{"formula": "Mg8Pt2Ag", "sg": "C2/m", "xc": "DFT (r2SCAN)", "electric field gradient (EFG) Vzz at silver nuclei [×10²¹ V/m²]": -3.31, "(Vxx − Vyy)/Vzz at the Ag site": 0.73}
{"formula": "Nb2SiSe4", "sg": "P21/c", "xc": "r2SCAN+rVV10", "electric field gradient (EFG) Vzz at silicon nuclei [×10²¹ V/m²]": -8.09, "(Vxx − Vyy)/Vzz at the Si site": 0.51}
{"formula": "RbBe2ScCl8", "sg": "R-3", "xc": "r2SCAN+rVV10", "electric field gradient (EFG) Vzz at rubidium nuclei [×10²¹ V/m²]": 3.16, "(Vxx − Vyy)/Vzz at the Rb site": 0.00, "modulus of the rubidium nuclear quadrupole coupling e²Qq/h [MHz]": 10.2, "max. NQR freq. (Rb) [MHz]": 5.10, "electric field gradient (EFG) Vzz at beryllium nuclei [×10²¹ V/m²]": -0.37, "(Vxx − Vyy)/Vzz at the Be site": 0.00}
{"formula": "Rh2Zn5", "sg": "R-3m", "xc": "DFT (r2SCAN)", "electric field gradient (EFG) Vzz at rhodium nuclei [×10²¹ V/m²]": -2.54, "(Vxx − Vyy)/Vzz at the Rh site": 0.00}
{"formula": "K3Cd4F12", "sg": "Im-3", "xc": "DFT (r2SCAN)", "electric field gradient (EFG) Vzz at potassium nuclei [×10²¹ V/m²]": -1.83, "(Vxx − Vyy)/Vzz at the K site": 0.65, "modulus of the potassium nuclear quadrupole coupling e²Qq/h [MHz]": 2.67, "max. NQR freq. (K) [MHz]": 1.42, "electric field gradient (EFG) Vzz at cadmium nuclei [×10²¹ V/m²]": 3.38, "(Vxx − Vyy)/Vzz at the Cd site": 0.00}
{"formula": "Ca2N", "sg": "P-3m1", "xc": "r2SCAN+rVV10", "electric field gradient (EFG) Vzz at calcium nuclei [×10²¹ V/m²]": 0.69, "(Vxx − Vyy)/Vzz at the Ca site": 0.00, "modulus of the calcium nuclear quadrupole coupling e²Qq/h [MHz]": 0.680, "max. NQR freq. (Ca) [MHz]": 0.146, "electric field gradient (EFG) Vzz at nitrogen nuclei [×10²¹ V/m²]": 1.31, "(Vxx − Vyy)/Vzz at the N site": 0.00}
{"formula": "C17H19Co", "sg": "P21", "xc": "r2SCAN+rVV10", "electric field gradient (EFG) Vzz at cobalt nuclei [×10²¹ V/m²]": 12.4, "(Vxx − Vyy)/Vzz at the Co site": 0.33, "modulus of the cobalt nuclear quadrupole coupling e²Qq/h [MHz]": 126, "max. NQR freq. (Co) [MHz]": 26.6}
{"formula": "YMg2Ti3S8", "sg": "R-3m", "xc": "DFT (r2SCAN)", "electric field gradient (EFG) Vzz at yttrium nuclei [×10²¹ V/m²]": -2.97, "(Vxx − Vyy)/Vzz at the Y site": 0.00, "electric field gradient (EFG) Vzz at magnesium nuclei [×10²¹ V/m²]": -0.65, "(Vxx − Vyy)/Vzz at the Mg site": 0.00, "modulus of the magnesium nuclear quadrupole coupling e²Qq/h [MHz]": 3.13, "max. NQR freq. (Mg) [MHz]": 0.938}
{"formula": "Zr2Rh2In", "sg": "P4/mbm", "xc": "DFT (r2SCAN)", "electric field gradient (EFG) Vzz at zirconium nuclei [×10²¹ V/m²]": 7.23, "(Vxx − Vyy)/Vzz at the Zr site": 0.41, "modulus of the zirconium nuclear quadrupole coupling e²Qq/h [MHz]": 30.8, "max. NQR freq. (Zr) [MHz]": 8.95, "electric field gradient (EFG) Vzz at rhodium nuclei [×10²¹ V/m²]": 8.24, "(Vxx − Vyy)/Vzz at the Rh site": 0.13}
{"formula": "AcSbOSe2", "sg": "P4/nmm", "xc": "r2SCAN+rVV10", "electric field gradient (EFG) Vzz at oxygen nuclei [×10²¹ V/m²]": 1.07, "(Vxx − Vyy)/Vzz at the O site": 0.00, "modulus of the oxygen nuclear quadrupole coupling e²Qq/h [MHz]": 0.665, "max. NQR freq. (O) [MHz]": 0.199}
{"formula": "Cs2PdSeS", "sg": "Imm2", "xc": "r2SCAN+rVV10", "electric field gradient (EFG) Vzz at cesium nuclei [×10²¹ V/m²]": 8.87, "(Vxx − Vyy)/Vzz at the Cs site": 0.73, "modulus of the cesium nuclear quadrupole coupling e²Qq/h [MHz]": 0.735, "max. NQR freq. (Cs) [MHz]": 0.149, "electric field gradient (EFG) Vzz at selenium nuclei [×10²¹ V/m²]": -22.8, "(Vxx − Vyy)/Vzz at the Se site": 0.18}
{"formula": "CaRu2SiAs", "sg": "I4mm", "xc": "DFT (r2SCAN)", "electric field gradient (EFG) Vzz at calcium nuclei [×10²¹ V/m²]": -2.95, "(Vxx − Vyy)/Vzz at the Ca site": 0.00, "modulus of the calcium nuclear quadrupole coupling e²Qq/h [MHz]": 2.91, "max. NQR freq. (Ca) [MHz]": 0.624, "electric field gradient (EFG) Vzz at ruthenium nuclei [×10²¹ V/m²]": 4.48, "(Vxx − Vyy)/Vzz at the Ru site": 0.74}
{"formula": "CeOS", "sg": "P4/nmm", "xc": "DFT (r2SCAN)", "electric field gradient (EFG) Vzz at oxygen nuclei [×10²¹ V/m²]": 0.70, "(Vxx − Vyy)/Vzz at the O site": 0.00, "modulus of the oxygen nuclear quadrupole coupling e²Qq/h [MHz]": 0.436, "max. NQR freq. (O) [MHz]": 0.131, "electric field gradient (EFG) Vzz at sulfur nuclei [×10²¹ V/m²]": -2.14, "(Vxx − Vyy)/Vzz at the S site": 0.00}
{"formula": "TlAgYCl5", "sg": "C2/c", "xc": "r2SCAN+rVV10", "electric field gradient (EFG) Vzz at thallium nuclei [×10²¹ V/m²]": 9.59, "(Vxx − Vyy)/Vzz at the Tl site": 0.77, "electric field gradient (EFG) Vzz at silver nuclei [×10²¹ V/m²]": -5.65, "(Vxx − Vyy)/Vzz at the Ag site": 0.44, "electric field gradient (EFG) Vzz at yttrium nuclei [×10²¹ V/m²]": -3.92, "(Vxx − Vyy)/Vzz at the Y site": 0.89}
{"formula": "octalithium stannate", "sg": "R-3", "xc": "DFT (r2SCAN)", "electric field gradient (EFG) Vzz at tin nuclei [×10²¹ V/m²]": -1.50, "(Vxx − Vyy)/Vzz at the Sn site": 0.00, "electric field gradient (EFG) Vzz at oxygen nuclei [×10²¹ V/m²]": 5.15, "(Vxx − Vyy)/Vzz at the O site": 0.21, "modulus of the oxygen nuclear quadrupole coupling e²Qq/h [MHz]": 3.19, "max. NQR freq. (O) [MHz]": 0.949}
{"formula": "Rb3CaCe2S6", "sg": "C2/m", "xc": "r2SCAN+rVV10", "electric field gradient (EFG) Vzz at calcium nuclei [×10²¹ V/m²]": 1.12, "(Vxx − Vyy)/Vzz at the Ca site": 0.10, "modulus of the calcium nuclear quadrupole coupling e²Qq/h [MHz]": 1.11, "max. NQR freq. (Ca) [MHz]": 0.237}